Formula  Symmetry  System  Functional  Remark  Result
IrRhIn<sub>2</sub>  Fm-3m, No. 225  -  r²SCAN+SOC  -  volume 16.6 Å^3/atom
Sr<sub>2</sub>UPbO<sub>6</sub>  Fm-3m, No. 225  -  PBEsol  without LO-TO splitting  highest optical phonon frequency at Γ 733 cm-1
TiMo<sub>3</sub>Fe<sub>8</sub>  P3m1, No. 156  -  r2SCAN  -  ω<sub>p</sub> 2.39 eV; root mean square (RMS) electron velocity on the Fermi surface 2.01 ×10⁵ m/s; ρλ 19.5 ×10⁻¹⁶ Ω m²; plasma frequency along the direction where it is lowest 2.39 eV; maximum plasma frequency 2.40 eV; ρ<sub>0λ</sub> along the best axis 19.1 ×10⁻¹⁶ Ω m²
C<sub>14</sub>H<sub>18</sub>N<sub>4</sub>  Pc, No. 7  -  r²SCAN+rVV10  -  hydrostatic pressure coefficient of the energy gap -88.2 meV/GPa; calculated ∂E<sub>g</sub>/∂(ln V) 0.93 eV; calculated volume deformation potential of the minimum direct band gap 0.80 eV; bulk modulus 10.5 GPa
Mn<sub>5</sub>PtAs<sub>2</sub>  P4/nmm, No. 129  -  r²SCAN+rVV10  -  largest atom-resolved magnetic moment 3.98 Bohr magnetons; J<sub>s</sub> 0.33 T; spin polarization ratio at the Fermi energy (absolute value) 40 %; E(lowest non-FM order) − E(FM) -180 meV per magnetic atom
C7H2Cl3N  P21/c  -  r²SCAN+rVV10 shifted to the HSE06 gap  -  zero-frequency electronic refractive index 1.85; high-frequency dielectric constant ε<sub>∞</sub> 3.42; optical constant n at 589 nm 1.91; Δn (long-wavelength limit) 0.553; birefringence value (Δn) at λ = 589 nm 0.632; Abbe number 18
BaPdIn<sub>4</sub>  Pmma, No. 51  -  r2SCAN  -  ω<sub>p</sub> 4.02 eV; root mean square (RMS) electron velocity on the Fermi surface 7.29 ×10⁵ m/s; ρλ 23.1 ×10⁻¹⁶ Ω m²; plasma frequency along the direction where it is lowest 3.69 eV; maximum plasma frequency 4.30 eV; ρ<sub>0λ</sub> along the best axis 21.0 ×10⁻¹⁶ Ω m²
Sr<sub>5</sub>CaO<sub>6</sub>  C2/m, No. 12  neutral oxygen vacancy (V<sub>O</sub>), O-rich chemical potentials, position 8j, (x, y, z) = (0.24, 0.34, 0.75)  r2SCAN  -  ΔE<sub>f</sub> 6.93 eV
NaCrP<sub>2</sub>S<sub>7</sub>  C2, No. 5  -  r2SCAN  -  m<sub>e</sub>* along b 1.7 mₑ; electron effective mass at 15° from c* 13 mₑ; electron m* at 15° relative to the a axis 35 mₑ
Sc<sub>5</sub>Ge<sub>2</sub>Te<sub>2</sub> (110)  Cmce, No. 64  terminated by Sc over Sc and Ge and, on the other side, terminated by Sc over Ge  r2SCAN  -  average surface energy 1.05 J m-2; mean tensile surface stress τ (in-plane average) 0.7 N/m
Ag2GaAlS4  I-4  electrons  HSE06 with spin–orbit coupling  -  Seebeck coefficient S at T = 900 K and doping concentration 1e+18 cm⁻³ -446 μV/K; Seebeck coefficient S at T = 900 K and doping concentration 1e+19 cm⁻³ -253 μV/K; Seebeck coefficient S at T = 900 K and doping concentration 1e+20 cm⁻³ -95 μV/K
Yb<sub>2</sub>O<sub>2</sub>(CN<sub>2</sub>)  P-3m1, No. 164  -  r²SCAN and HSE06  -  high-frequency dielectric constant ε<sub>∞</sub> 3.76; lattice contribution to the permittivity ε<sub>latt</sub> 7.31; RI 1.94; optical birefringence 0.302; normal-incidence reflectivity from ε<sub>∞</sub> 0.102; electronic polarisability 10.6 Å³ per formula unit
pseudowollastonite-type YSiO<sub>2</sub>N  C2/c, No. 15  europium incorporated on the yttrium sublattice (Eu<sub>Y</sub>), position 4a, x/a = 0, y/b = 0, z/c = 0  r²SCAN with HSE06 band edges  By its imaginary polar vibration the perfect crystal would distort at 0 K, and these numbers are for the undistorted form  no-phonon line energy for hole trapping by the defect in charge state -1 3.36 eV; reorganization energy for hole capture by the q = -1 defect 0.86 eV; mean phonon energy E<sub>ph</sub> for capture of a hole by the -1 charge state 70 meV; lower bound on the HR factor for hole capture at charge -1 12.2; classical activation barrier to radiationless hole capture at a centre of charge -1 1.82 eV; peak photon energy emitted if hole capture by the -1 charge state is radiative 2.50 eV
Sc<sub>5</sub>HfPt<sub>6</sub>  Immm, No. 71  -  r2SCAN  -  scandium 3d density of states at the Fermi energy per eV per scandium atom 0.65; hafnium 5d density of states at the Fermi energy per eV per hafnium atom 0.68; platinum 5d density of states at the Fermi energy per eV per platinum atom 0.28
cubic Hf3N4  I-43d  interstitial Hf, in equilibrium with the phases into which the crystal would decompose  r²SCAN with HSE06 band edges  further charges may be stable  defect formation energy at mid-gap 14.32 eV
Pd<sub>2</sub>Ag<sub>2</sub>Ga  Fmmm, No. 69  -  HSE06  -  mean density of states in a window of roughly ±0.4 eV centred on E<sub>F</sub> 0.230 states/eV per atom; largest normal-mode wavenumber at the simulation cell's Brillouin-zone center 222.9 cm-1
Ba<sub>2</sub>CuZn  P6<sub>3</sub>/mmc, No. 194  -  r²SCAN+rVV10  metallic, and in good metals electrons carry most of the heat  r²SCAN Wiedemann-Franz electronic thermal conductivity κ<sub>el</sub> at 300 K 15 W/(m K); bulk/shear modulus ratio 3.14; longitudinal sound velocity 2.10 km s⁻¹; transverse wave speed c<sub>T</sub> 0.99 km s⁻¹; Debye sound velocity v<sub>D</sub> 1.12 km s⁻¹; Debye temperature θ<sub>D</sub> 101 K; minimum phonon thermal conductivity 0.21 W/(m K)
C<sub>22</sub>H<sub>14</sub>Br<sub>2</sub>O<sub>2</sub>  P-1, No. 2  -  r²SCAN+rVV10  -  average net Bader charge per C atom 0.08 e; average net Bader charge per H atom 0.06 e; average net Bader charge per O atom -1.16 e; average net Bader charge per Br atom -0.10 e
In(101) [I4/mmm]/AgAlS<sub>2</sub>(101) [I-42d]  -  -  r²SCAN+rVV10  -  shortest interatomic distance across the interface 2.59 angstrom; interface dipole -0.980 eV
LaSn<sub>2</sub>Sb  P4/mmm, No. 123  -  r²SCAN+rVV10  -  reflectivity (450 nm) 63 %; reflectivity (550 nm) 67 %; reflectivity (633 nm) 69 %; reflectivity (650 nm) 70 %
LiBa<sub>2</sub>PtO<sub>6</sub>  Fm-3m, No. 225  neutral barium vacancy (V<sub>Ba</sub>), supercell of 40 atoms  r2SCAN  -  mean density of states in a window of roughly ±0.4 eV centred on E<sub>F</sub> 0.758 states/eV per atom
BeCd<sub>3</sub>Te<sub>3</sub>S  Cm, No. 8  -  r2SCAN  -  min. optical phonon freq. at Γ (imag. as negative) 45.65 cm-1; direction-averaged optical dielectric constant 7.111; polarization-averaged long-wavelength refractive index 2.667
Au(100) [Fm-3m]/Ca<sub>4</sub>As<sub>2</sub>O(001) [I4/mmm]  -  -  r²SCAN+rVV10  -  shortest interatomic distance across the interface 2.69 angstrom; interface dipole 2.30 eV
LiVCoAl  F-43m, No. 216  -  r2SCAN  -  E<sub>f</sub> -0.23 eV per atom
HfO2  Pca21  Si on Hf's site next to Ti on Hf's site  HSE06  the host may rearrange around Si_Hf–Ti_Hf(+2); shallow levels aren't counted  most positive stable net charge 2 e
Cs<sub>2</sub>KAmBr<sub>6</sub>  Fm-3m, No. 225  -  HSE06  -  calculated VBM–CBM gap 2.66 eV
Ni<sub>2</sub>ZrGe  Cmcm, No. 63  -  r2SCAN  -  width of the photon-energy range with hyperbolic dispersion 0.00 eV; mean interband ε″ (800–2500 nm) 30
Tl<sub>2</sub>HgGeBr<sub>6</sub>  R3, No. 146  -  OFR2  -  calculated widest DOS gap near the Fermi level E<sub>F</sub> 0.662 eV; calculated HOMO-LUMO energy gap ΔE<sub>HL</sub> 0.662 eV
MgAl<sub>2</sub>Ge<sub>2</sub>  P-3m1, No. 164  -  r2SCAN  -  lightness (L*) 77; a* -2; yellowness (b*) -7; CIELAB chroma C* 7
gamma-TiCu  -  -  r²SCAN+rVV10  -  mean density of states in a window of roughly ±0.4 eV centred on E<sub>F</sub> 0.560 states/eV per atom
PdGeS<sub>3</sub>  C2/m, No. 12  -  r²SCAN+rVV10  -  bulk/shear modulus ratio 2.00; longitudinal sound velocity 3.35 km s⁻¹; transverse wave speed c<sub>T</sub> 1.84 km s⁻¹; Debye sound velocity v<sub>D</sub> 2.05 km s⁻¹; Debye temperature θ<sub>D</sub> 219 K; minimum phonon thermal conductivity 0.51 W/(m K)
Hf4InC2S  P-6m2  -  r2SCAN  -  C 2p electron count per atom (filled states) 3.3; centre of gravity of the occupied C 2p states with respect to the Fermi energy -3.84 eV; S 3p electron count per atom (filled states) 4.6; centre of gravity of the occupied S 3p states with respect to the Fermi energy -5.50 eV